Computed values

Crystal, Space group, Method, Remark, Result
V2CaO4, C2221, r2SCAN+U and HSE06, signs depend on the cell's orientation, piezoelectric strain tensor component d14 0.1 pC/N; piezoelectric strain tensor component d25 -0.1 pC/N; piezoelectric strain tensor component d36 0.9 pC/N
V6O7F5, P1, r2SCAN+U and HSE06, signs depend on the cell's orientation, piezoelectric strain tensor component d31 -2.1 pC/N; piezoelectric strain tensor component d32 1.9 pC/N; piezoelectric strain tensor component d33 -0.9 pC/N; piezoelectric strain tensor component d34 -0.2 pC/N; piezoelectric strain tensor component d35 1.8 pC/N; piezoelectric strain tensor component d36 -1.3 pC/N
TiZrO4, P1, r²SCAN, signs depend on the cell's orientation, piezoelectric strain tensor component d31 -1.2 pC/N; piezoelectric strain tensor component d32 -1.8 pC/N; piezoelectric strain tensor component d33 0.3 pC/N; piezoelectric strain tensor component d34 0.4 pC/N; piezoelectric strain tensor component d35 -1.7 pC/N; piezoelectric strain tensor component d36 5.5 pC/N
LaCa3P3, P213, r²SCAN, signs depend on the cell's orientation, piezoelectric strain tensor component d14 10.5 pC/N
Mo2Ba5O10, Cc, r2SCAN+U and PBEsol+U, signs depend on the cell's orientation, piezoelectric strain tensor component d11 9.8 pC/N; piezoelectric strain tensor component d12 2.5 pC/N; piezoelectric strain tensor component d13 -7.6 pC/N; piezoelectric strain tensor component d15 13.4 pC/N; piezoelectric strain tensor component d24 11.6 pC/N; piezoelectric strain tensor component d26 -12.9 pC/N
Ga3PSe3, Pmn21, r²SCAN, signs depend on the cell's orientation, piezoelectric strain tensor component d15 6.2 pC/N; piezoelectric strain tensor component d24 5.4 pC/N; piezoelectric strain tensor component d31 1.3 pC/N; piezoelectric strain tensor component d32 0.8 pC/N; piezoelectric strain tensor component d33 -0.5 pC/N
MoO3, Pc, r2SCAN+rVV10 and r2SCAN, signs depend on the cell's orientation, piezoelectric strain tensor component d31 -76.1 pC/N; piezoelectric strain tensor component d32 34.6 pC/N; piezoelectric strain tensor component d33 54.6 pC/N; piezoelectric strain tensor component d35 5.8 pC/N
BiCd2O6As, Cmc21, r²SCAN, signs depend on the cell's orientation, piezoelectric strain tensor component d15 -0.1 pC/N; piezoelectric strain tensor component d24 14.1 pC/N; piezoelectric strain tensor component d31 -1.7 pC/N; piezoelectric strain tensor component d32 -14.0 pC/N; piezoelectric strain tensor component d33 4.7 pC/N
zinc-blende MnTe, -, r2SCAN+rVV10 and PBEsol+U, signs depend on the cell's orientation, piezoelectric strain tensor component d14 1.9 pC/N